Computed values

When the (112) surface of Ti3MnB4 in Pmmm is calculated with DFT (r2SCAN), the surface formation energy is 2.98 J/m^2.